Calculated properties

1. CsRb2TaPo4 (space group I-42m): r2SCAN+rVV10 (remark: One compound that might be among its lowest competing phases, Ta21Po13 (structure by analogy, space group P6mm, with 136 atoms in its primitive cell), went uncalculated, so the energy above the hull may be too low) E$_{hull}$ 24 meV/atom
2. CeIrGa$_{3}$ (space group No. 107): HISS (remark: doubtful: the cells may be in different spin or electronic states, so their differences needn't come from the stated change) DOS within ~0.2 eV of E$_{F}$ 0.580 states/eV per atom
3. Pt4Cu3 (space group R-3m): r2SCAN+rVV10 mean specific surface energy of the Wulff polyhedron 1.94 J m-2, area fraction of the dominant facet family in the Wulff shape 46 %, ECS flatness 1.401, elongation of the equilibrium crystal shape 1, Wadell sphericity of the Wulff polyhedron 0.89, formation energy E$_{f}$ of 5 nm NPs 0.075 eV atom⁻¹
4. Ti$_{2}$MoAu (space group No. 123): DFT (r2SCAN) volume per atom 16.2 A^3/atom